Calculated properties

| formula | symmetry | functional | energy above the convex hull [meV per atom] | D_calc [g cm⁻³] |
|---|---|---|---|---|
| C₅H₁₁MnNO₆ | #9 | r²SCAN+U+rVV10 | 120 | 1.77 |